formula & symmetry & functional & remark & Pugh's ductility index (B/G) & compressional wave velocity [km s⁻¹] & vt [km s⁻¹] & Debye sound velocity vD [km s⁻¹] & T_Debye [K] & minimum lattice contribution to the thermal conductivity [W/(m K)] \\
\hline
NdPd3S4 & Pm-3n & DFT-r2SCAN & metallic, and in good metals electrons carry most of the heat & 3.30 & 4.95 & 2.30 & 2.59 & 288 & 0.74 \\
BaRuZn2Ge & P4/mmm & DFT-r2SCAN & metallic, and in good metals electrons carry most of the heat & 2.09 & 4.47 & 2.41 & 2.69 & 283 & 0.64 \\
Sc2GeO5 & C2/c & DFT-r2SCAN & - & 2.22 & 7.14 & 3.79 & 4.23 & 544 & 1.5 \\
NiGeP & Pmn21 & DFT-r2SCAN & metallic, and in good metals electrons carry most of the heat & 1.52 & 6.34 & 3.76 & 4.16 & 509 & 1.3 \\
CrFe2Rh9 & P4/mmm & DFT-r2SCAN & metallic, and in good metals electrons carry most of the heat & 1.88 & 6.08 & 3.39 & 3.77 & 472 & 1.3 \\
Y6ON5 & C2/m & DFT-r2SCAN & metallic, and in good metals electrons carry most of the heat & 1.36 & 7.52 & 4.58 & 5.06 & 618 & 1.6 \\
Hf2CoAl8 & P4/mmm & DFT-r2SCAN & metallic, and in good metals electrons carry most of the heat & 1.47 & 6.21 & 3.71 & 4.10 & 484 & 1.2 \\
Sr3Pt2Zn3 & Cmcm & DFT-r2SCAN & metallic, and in good metals electrons carry most of the heat & 2.50 & 3.19 & 1.63 & 1.83 & 187 & 0.42 \\
Sr2CrPd3As4 & P-4m2 & DFT-r2SCAN & metallic, and in good metals electrons carry most of the heat & 3.10 & 4.22 & 2.01 & 2.26 & 247 & 0.62 \\
Ca4PdGa3 & Pmm2 & DFT-r2SCAN & metallic, and in good metals electrons carry most of the heat & 1.97 & 4.21 & 2.32 & 2.58 & 261 & 0.57 \\
potassium hexaboride & Pm-3m & DFT-r2SCAN & metallic, and in good metals electrons carry most of the heat & 1.23 & 11.2 & 6.99 & 7.70 & 1042 & 2.9 \\
Ni2IrZn8 & C2/m & DFT-r2SCAN & metallic, and in good metals electrons carry most of the heat & 2.74 & 4.61 & 2.28 & 2.56 & 325 & 0.92 \\